At the AM05 level, α-Sn (space group Fd-3m) (-1.6% uniaxial strain along [110]) shows a D(E) averaged from about 0.2 eV below to about 0.2 eV above EF of 0.065 states/eV per atom, a strain energy per atom of 1.455 meV per atom and a uniaxial normal stress (compression negative) of -0.849 GPa.
According to DFT (LDA), Ni2Si (dinickel silicide) (space group #139) (on the lattice of Pt2Si) has a D(E) averaged from about 0.2 eV below to about 0.2 eV above EF of 0.650 states/eV per atom, an average Fermi velocity of 4.808 10⁵ m/s and a max. atomic spin moment ms of 0.000 μ_B.